PET-OMAD-S (machine-learned potential) gives rocksalt YAs a Voigt-Reuss-Hill Poisson ratio ν_VRH of 0.260, a longitudinal sound velocity vl (polycrystalline) of 5.168 km/s, a S-wave velocity of the polycrystalline material of 2.945 km/s and a Debye characteristic temperature from elastic data of 339.0 K.
r²SCAN + SOC gives Sr6ScCr(BO3)6 (space group R-3) a spin magnetization of 0.09 T.
r2SCAN gives Rb2KAu3Bi2 (space group R-3m) a lattice parameter a of 6.488 Å and a length of lattice vector c of 22.27 Å.
r2SCAN gives CaGaH5 (space group P2_1) ((001)-plane biaxial strain: +3%) a calculated band gap Eg of 2.9 eV.